crystal & symmetry & system & functional & remark & result \\
\hline
CdHg4S3Te2 & R3m & using the MgHg4S3Te2 cell parameters & PBEsol & without LO-TO splitting & highest optical phonon frequency at Γ 273 cm⁻¹ \\
TiAg2Al & P4/mmm & - & r2SCAN & - & D_calc 7.260 g/cm³; average nearest-neighbour interatomic distance 2.780 Å; a 2.977 Å; c lattice constant 7.502 Å; average Ag-site bond length (13 nearest neighbors) 2.921 Å \\
Nb3Pd2 & I4/mmm & - & r2SCAN & - & DOS within ~0.2 eV of EF 0.727 states/eV per atom \\
TaNb4Sb4 & I4/m & - & r2SCAN & - & plasma frequency ωp 2.57 eV; Fermi velocity vF (rms) 3.46 ×10⁵ m/s; product of resistivity and mean free path 27.8 ×10⁻¹⁶ Ω m²; ħω_p,min 2.35 eV; largest principal plasma frequency 2.95 eV; resistivity–mean free path product along the best axis 20.8 ×10⁻¹⁶ Ω m² \\
Nb4N4S3O & P1 & - & r2SCAN & - & formation energy from the elements -1.1 eV atom⁻¹ \\
Ba2MgCu3Sn4 & P-4m2 & - & r2SCAN & - & Im ε_inter at ħω = 0.5 eV 52; Im ε_inter at ħω = 0.75 eV 28; Im ε_inter at ħω = 1 eV 20; Im ε_inter at ħω = 1.25 eV 15; Im ε_inter at ħω = 1.5 eV 14; Im ε_inter at ħω = 2 eV 9.0 \\
ScCoB & Pnma & - & r2SCAN & - & Im ε_inter at ħω = 3 eV 12; Im ε_inter at ħω = 5 eV 8.1 \\
Li3Mg5PbBi3 & R3m & - & r2SCAN shifted to the HSE06 gap+SOC & - & static refractive index n(0) 3.74; electronic contribution to the dielectric constant 14.0; optical constant n at 589 nm 3.91; Δn(λ → ∞) 0.212; birefringence at a wavelength of 589 nm 0.012; direct absorption onset at α = 1 μm⁻¹ 0.65 eV \\